Crystal  Case  Method  Remark  Result
amorphous Al2O3  Fe on Al's site, mean over sites  HSE06  this method missed its lab check; a learned potential made the glass; only 3 of 6 sites gave a value  E$_t$ − E$_V$, vertical transition 0 → +1 -0.29 eV; vertical (Franck–Condon) 0 → +1 transition level below the CBM 5.71 eV
non-crystalline Si–N–O (40 at.% Si, 40 at.% N and 20 at.% O)  $\mathrm{B_{Si}}$, ⟨…⟩ over sites  HSE06  this method missed its lab check in oxides; a learned potential made the glass; only 1 of 6 sites gave a value  E$_t$ − E$_V$, vertical transition 0 → -1 2.43 eV; vertical (Franck–Condon) 0 → -1 transition level below the CBM 2.35 eV; E$_t$ − E$_V$, vertical transition -1 → 0 0.27 eV; vertical (Franck–Condon) -1 → 0 transition level below the CBM 4.51 eV
non-crystalline Si–O (33.3 at.% Si and 66.7 at.% O)  $\mathrm{Bi_{Si}}$, ⟨…⟩ over sites  HSE06  this method missed its lab check; a learned potential made the glass; HSE06 spreads holes too much in silica; only 1 of 6 sites gave a value  E$_t$ − E$_V$, vertical transition -1 → -2 8.61 eV; vertical (Franck–Condon) -1 → -2 transition level below the CBM -1.05 eV
non-crystalline In–O (40 at.% In and 60 at.% O)  $\mathrm{Cu_{i}}$, ⟨…⟩ over sites  HSE06  this method missed its lab check; a learned potential made the glass; only 1 of 6 sites gave a value  E$_t$ − E$_V$, vertical transition +2 → +1 2.80 eV; vertical (Franck–Condon) +2 → +1 transition level below the CBM -0.60 eV
non-crystalline Al–Hf–O (25 at.% Al, 12.5 at.% Hf and 62.5 at.% O)  $\mathrm{Mo_{Al}}$, ⟨…⟩ over sites  HSE06  this method missed its lab check; a learned potential made the glass  E$_t$ − E$_V$, vertical transition -1 → 0 2.98 eV; vertical (Franck–Condon) -1 → 0 transition level below the CBM 2.75 eV
non-crystalline La–O (40 at.% La and 60 at.% O)  $\mathrm{Pt_{i}}$, ⟨…⟩ over sites  HSE06  this method missed its lab check; a learned potential made the glass; often inside a band  E$_t$ − E$_V$, vertical transition +3 → +4 -0.42 eV; vertical (Franck–Condon) +3 → +4 transition level below the CBM 5.19 eV; E$_t$ − E$_V$, vertical transition +2 → +3 0.01 eV; vertical (Franck–Condon) +2 → +3 transition level below the CBM 4.76 eV